Simulation summary

- K2(HTeO3)2·H2O [P21], no spin: r2SCAN+rVV10 volume 14 A^3/atom
- Sr₂Ge₃O₈ [R3̄m, no. 166]: HSE06 hybrid DFT computed E_g 4.2 eV